DFT results

TiWC in P21/c was studied in r2SCAN meta-GGA, where its 3d-projected local density of states at the Fermi level per eV per titanium atom equals 0.37, its 5d-projected local density of states at the Fermi level per eV per tungsten atom equals 0.33 and its 2p-projected local density of states at the Fermi level per eV per carbon atom equals 0.035.

Within r2SCAN+rVV10, lead europium sulfide (Pb2EuS3) in P-3m1 is found to have a 6s-projected local density of states at the Fermi level per eV per lead atom of 0.00, a 6p-projected local density of states at the Fermi level per eV per lead atom of 0.003, a 5d-projected local density of states at the Fermi level per eV per europium atom of 0.003, a 4f-projected local density of states at the Fermi level per eV per europium atom of 0.34 and a 3p-projected local density of states at the Fermi level per eV per sulfur atom of 0.003.

Within r2SCAN+U, NaFe3(CO3)4 in R32 is found to have a 3d-projected local density of states at the Fermi level per eV per iron atom of 2.54, a 2p-projected local density of states at the Fermi level per eV per carbon atom of 0.019 and a 2p-projected local density of states at the Fermi level per eV per oxygen atom of 0.066.

Within r2SCAN meta-GGA, Sc5IrZn4 intermetallic in P4/mmm is found to have a 3d-projected local density of states at the Fermi level per eV per scandium atom of 0.93, a 5d-projected local density of states at the Fermi level per eV per iridium atom of 0.64 and a 3d-projected local density of states at the Fermi level per eV per zinc atom of 0.019.